Within r2SCAN with HSE06 band edges, a zirconium-on-barium antisite defect (Zr(Ba)) in Ba2 O16 Zr7 (R-3) (under the most favorable growth conditions for the defect) (remark: further charges may be stable) is found to have a formation energy (charge +2, Fermi level at VBM) of -7.76 eV and a formation energy (charge +1, Fermi level at VBM) of -3.30 eV.

Within r2SCAN with HSE06 band edges, a copper-on-germanium antisite defect (Cu(Ge)) in orthorhombic Cu2CdGeSe4 (under the most favorable growth conditions for the defect) (remark: further charges may be stable) is found to have a formation energy (charge +1, Fermi level at VBM) of 1.87 eV, a formation energy (charge -2, Fermi level at VBM) of 2.91 eV and a formation energy (charge -3, Fermi level at VBM) of 4.45 eV.

Bromine incorporated on the selenium sublattice (Br(Se)) in As2 Se3 (P-1) (2i site at (0.32, 0.78, 0.89), under the growth conditions most favorable for the defect) was studied in r2SCAN+rVV10 with HSE06 band edges, where its formation energy (charge +1, Fermi level at VBM) equals 0.62 eV, its formation energy (charge 0, Fermi level at VBM) equals 1.45 eV and its formation energy (charge -1, Fermi level at VBM) equals 2.55 eV.

A native oxygen interstitial (O(i)) in monoclinic GaAlO3 (under the most favorable growth conditions for the defect) was studied in r2SCAN with HSE06 band edges, where its formation energy (charge +2, Fermi level at VBM) equals 2.44 eV, its formation energy (charge +1, Fermi level at VBM) equals 2.19 eV, its formation energy (charge 0, Fermi level at VBM) equals 3.45 eV, its formation energy (charge -1, Fermi level at VBM) equals 6.99 eV and its formation energy (charge -2, Fermi level at VBM) equals 10.06 eV.

Within r2SCAN with HSE06 band edges, erbium incorporated on the aluminum sublattice (Er(Al)) in andalusite (Al2SiO5) (4e position (0, 0, 0.24), grown under conditions most conducive to this defect) is found to have a formation energy (charge 0, Fermi level at VBM) of 2.14 eV.

Dy on Tl's site in TlDySe2 (R-3m) (in the growth that favours it most) was studied in r2SCAN+rVV10 with HSE06 band edges (remark: further charges may be stable), where its formation energy (charge +2, Fermi level at VBM) equals -0.06 eV, its formation energy (charge +1, Fermi level at VBM) equals 1.27 eV and its formation energy (charge 0, Fermi level at VBM) equals 2.81 eV.

Within r2SCAN with HSE06 band edges, a lithium-on-titanium antisite defect (Li(Ti)) in Li2 O13 Ti6 (C2/m) (4i site at (0.23, 0, 0.77), under the growth conditions most favorable for the defect) is found to have a formation energy (charge +2, Fermi level at VBM) of 1.69 eV, a formation energy (charge 0, Fermi level at VBM) of 3.64 eV, a formation energy (charge -2, Fermi level at VBM) of 7.50 eV and a formation energy (charge -3, Fermi level at VBM) of 9.03 eV.

A silicon interstitial (Si(i)) in A-La2O3 (under the most favorable growth conditions for the defect) was studied in r2SCAN with HSE06 band edges (remark: further charges may be stable), where its formation energy (charge +3, Fermi level at VBM) equals -5.97 eV, its formation energy (charge +2, Fermi level at VBM) equals -3.26 eV and its formation energy (charge 0, Fermi level at VBM) equals 5.08 eV.

The aluminum vacancy (V(Al)) in Al1 P1 Se1 Zn1 (R3m) (under the most favorable growth conditions for the defect) was studied in r2SCAN with HSE06 band edges (remark: further charges may be stable), where its formation energy (charge -3, Fermi level at VBM) equals 8.29 eV.

Within r2SCAN with HSE06 band edges, the hafnium vacancy (V(Hf)) in cubic Hf3N4 (I-43d) (chemical potentials set by the host's decomposition products) is found to have a formation energy (charge +2, Fermi level at VBM) of 4.53 eV, a formation energy (charge +1, Fermi level at VBM) of 5.18 eV, a formation energy (charge 0, Fermi level at VBM) of 6.04 eV and a formation energy (charge -4, Fermi level at VBM) of 6.45 eV.

A native oxygen interstitial (O(i)) in O9 P2 Te2 (Cc) (under the most favorable growth conditions for the defect) was studied in r2SCAN with HSE06 band edges, where its formation energy (charge +2, Fermi level at VBM) equals 1.59 eV, its formation energy (charge +1, Fermi level at VBM) equals 1.41 eV, its formation energy (charge 0, Fermi level at VBM) equals 2.25 eV and its formation energy (charge -2, Fermi level at VBM) equals 7.70 eV.

Within r2SCAN+rVV10 with HSE06 band edges, N on Se's site in CuHg2AlSe4 (I-4) (in the growth that favours it most) is found to have a formation energy (charge +1, Fermi level at VBM) of 4.16 eV, a formation energy (charge 0, Fermi level at VBM) of 3.47 eV and a formation energy (charge -1, Fermi level at VBM) of 3.50 eV.